Simulation summary

According to r2SCAN shifted to the HSE06 gap, KMgCl2F [P4/mmm, #123] has an E_onset (direct absorption, α = 1/μm) of 7.15 eV, a calculated absorption edge offset above Eg of 0.40 eV, an E_onset (direct absorption, α = 10/μm) of 7.98 eV, an α_direct at λ = 589 nm of 0.00 per μm and a theoretical maximum power conversion efficiency of a 0.5 μm thick solar cell from direct absorption of 0.0 %.
At the r2SCAN+rVV10 shifted to the HSE06 gap level, NaCdCl3 [R-3] shows an E_onset (direct absorption, α = 1/μm) of 5.45 eV, a calculated absorption edge offset above Eg of 0.21 eV, an E_onset (direct absorption, α = 10/μm) of 6.00 eV, an α_direct at λ = 589 nm of 0.00 per μm and a theoretical maximum power conversion efficiency of a 0.5 μm thick solar cell from direct absorption of 0.0 %.
At the r2SCAN+rVV10 shifted to the HSE06 gap level, C9H7BrCl3N3 [P21, #4] shows an E_onset (direct absorption, α = 1/μm) of 3.36 eV, a calculated absorption edge offset above Eg of 0.27 eV, an E_onset (direct absorption, α = 10/μm) of 3.51 eV, an α_direct at λ = 589 nm of 0.00 per μm and a theoretical maximum power conversion efficiency of a 0.5 μm thick solar cell from direct absorption of 1.9 %.
At the r2SCAN+rVV10 shifted to the HSE06 gap level, MgN2I2 [C2/m, #12] shows an E_onset (direct absorption, α = 1/μm) of 5.11 eV, a calculated absorption edge offset above Eg of 0.55 eV, an E_onset (direct absorption, α = 10/μm) of 5.61 eV, an α_direct at λ = 589 nm of 0.00 per μm and a theoretical maximum power conversion efficiency of a 0.5 μm thick solar cell from direct absorption of 0.0 %.
At the r2SCAN shifted to the HSE06 gap level, Ba3Bi2TeO9 [P-3c1, #165] shows an E_onset (direct absorption, α = 1/μm) of 3.38 eV, a calculated absorption edge offset above Eg of 0.28 eV, an E_onset (direct absorption, α = 10/μm) of 3.59 eV, an α_direct at λ = 589 nm of 0.00 per μm and a theoretical maximum power conversion efficiency of a 0.5 μm thick solar cell from direct absorption of 1.7 %.
At the r2SCAN shifted to the HSE06 gap level, Ba2BiV3O11 [P21/c, #14] shows an E_onset (direct absorption, α = 1/μm) of 4.46 eV, a calculated absorption edge offset above Eg of 0.08 eV, an E_onset (direct absorption, α = 10/μm) of 4.50 eV, an α_direct at λ = 589 nm of 0.00 per μm and a theoretical maximum power conversion efficiency of a 0.5 μm thick solar cell from direct absorption of 0.0 %.
At the r2SCAN+U shifted to the HSE06 gap level, K2NiSnO4 [C2, #5] shows an E_onset (direct absorption, α = 1/μm) of 3.09 eV, a calculated absorption edge offset above Eg of 0.12 eV, an E_onset (direct absorption, α = 10/μm) of 4.32 eV, an α_direct at λ = 589 nm of 0.00 per μm and a theoretical maximum power conversion efficiency of a 0.5 μm thick solar cell from direct absorption of 3.4 %.
According to r2SCAN+rVV10 shifted to the HSE06 gap, C22H42Cl4N4Pd [C2/m, #12] has an E_onset (direct absorption, α = 1/μm) of 4.31 eV, a calculated absorption edge offset above Eg of 0.71 eV, an E_onset (direct absorption, α = 10/μm) of 4.56 eV, an α_direct at λ = 589 nm of 0.00 per μm and a theoretical maximum power conversion efficiency of a 0.5 μm thick solar cell from direct absorption of 0.1 %.
According to r2SCAN+U shifted to the HSE06 gap, Na2Li2CoTeO6 [C2, #5] has an E_onset (direct absorption, α = 1/μm) of 4.39 eV, a calculated absorption edge offset above Eg of 0.79 eV, an E_onset (direct absorption, α = 10/μm) of 5.26 eV, an α_direct at λ = 589 nm of 0.00 per μm and a theoretical maximum power conversion efficiency of a 0.5 μm thick solar cell from direct absorption of 0.0 %.
At the r2SCAN+U shifted to the HSE06 gap level, Ni2SiO4 [Pnma, #62] shows an E_onset (direct absorption, α = 1/μm) of 5.31 eV, a calculated absorption edge offset above Eg of 0.19 eV, an E_onset (direct absorption, α = 10/μm) of 5.56 eV, an α_direct at λ = 589 nm of 0.00 per μm and a theoretical maximum power conversion efficiency of a 0.5 μm thick solar cell from direct absorption of 0.0 %.